At the r2SCAN meta-GGA level, orthorhombic UPdSe3 (space group Pnma) shows a formation enthalpy of -1.09 eV/atom.

According to r2SCAN meta-GGA, hexagonal Ga2Au2HfSc (space group P-6m2) has a DOS at the Fermi level of 0.66 per eV per atom.